Calculated properties

Task: estimate the DFT (r2SCAN) result for KZnCO3F [P-6c2].
Answer: rms displacement along one axis at 298 K (K) 0.122 Å, rms displacement along one axis at 298 K (Zn) 0.095 Å, rms displacement along one axis at 298 K (C) 0.090 Å, rms displacement along one axis at 298 K (O) 0.113 Å and rms displacement along one axis at 298 K (F) 0.149 Å